Computed values

LaCo3 (R-3m); DFT-r2SCAN; smallest cobalt–cobalt separation d_min: 2.37 Å; dNN(La–Co): 2.82 Å
BiRuTe (P21/c); DFT-r2SCAN; dNN(Ru–Te): 2.59 Å; dNN(Bi–Ru): 2.77 Å
Mg5Ni3 (C2/c); DFT-r2SCAN; dNN(Mg–Ni): 2.54 Å; smallest magnesium–magnesium separation d_min: 2.66 Å
Cl6Cu2Fr (C2/m); r2SCAN+rVV10; dNN(Cu–Cl): 2.18 Å; dNN(Fr–Cl): 3.55 Å
Be2F8MgSr (C2/m); DFT-r2SCAN; dNN(Be–F): 1.51 Å; dNN(Mg–F): 1.91 Å; dNN(Sr–F): 2.49 Å
HfInRh4Zn2 (P4/mmm); DFT-r2SCAN; dNN(Hf–Rh): 2.69 Å; dNN(Rh–In): 2.69 Å; dNN(Rh–Zn): 2.69 Å
SiS (Cmc21); r2SCAN+rVV10; dNN(Si–S): 2.15 Å
As4Mn6Sr (P-6m2); DFT-r2SCAN; dNN(Mn–As): 2.54 Å; dNN(Sr–As): 3.09 Å